Simulation summary

Crystal, Space group, Functional, Result
monoclinic KBiP2S6, P21, r2SCAN with spin-orbit coupling, r²SCAN spin-splitting energy ΔE at the VBM 3 meV; r2SCAN-calculated Rashba SOC parameter α of the VB edge 0.08 eV Å; single-axis spin fraction at the valence band edge in r²SCAN 94 %; overall weight of one spin axis in the VB-edge spin texture with the r2SCAN meta-GGA 94 %; CBM spin splitting (r2SCAN) 133 meV
monoclinic silver tetrafluoroaurate (AgAuF4), C2/m, r2SCAN with spin-orbit coupling, r²SCAN spin-splitting energy ΔE at the VBM 0.000 meV; r2SCAN-calculated Rashba SOC parameter α of the VB edge 0.00 eV Å; CBM spin splitting (r2SCAN) 0.000 meV; r2SCAN Rashba coefficient αR at the CBM 0.00 eV Å; valley splitting energy at the top of the valence band with the r2SCAN meta-GGA 0.000 meV
PbCdHf2O6, R3, r2SCAN with spin-orbit coupling, r²SCAN spin-splitting energy ΔE at the VBM 3 meV; CBM spin splitting (r2SCAN) 1 meV; r2SCAN Rashba coefficient αR at the CBM 0.09 eV Å; uniaxial spin fraction at the CB edge (r2SCAN) 49 %; overall single-axis fraction of the CBM spin texture (r2SCAN) 49 %
Na2BaO2, P-3m1, r2SCAN with spin-orbit coupling, r²SCAN spin-splitting energy ΔE at the VBM 0.000 meV; r2SCAN-calculated Rashba SOC parameter α of the VB edge 0.00 eV Å; CBM spin splitting (r2SCAN) 0.000 meV; r2SCAN Rashba coefficient αR at the CBM 0.00 eV Å; valley splitting energy at the top of the valence band with the r2SCAN meta-GGA 0.000 meV
BiSeI, Pnma, r2SCAN with spin-orbit coupling, r²SCAN spin-splitting energy ΔE at the VBM 0.000 meV; r2SCAN-calculated Rashba SOC parameter α of the VB edge 0.00 eV Å; CBM spin splitting (r2SCAN) 0.000 meV; r2SCAN Rashba coefficient αR at the CBM 0.00 eV Å; valley splitting energy at the top of the valence band with the r2SCAN meta-GGA 0.000 meV
BaUO2F4, C2/m, r2SCAN with spin-orbit coupling, r²SCAN spin-splitting energy ΔE at the VBM 0.000 meV; r2SCAN-calculated Rashba SOC parameter α of the VB edge 0.00 eV Å; CBM spin splitting (r2SCAN) 0.000 meV; r2SCAN Rashba coefficient αR at the CBM 0.00 eV Å; valley splitting energy at the top of the valence band with the r2SCAN meta-GGA 0.000 meV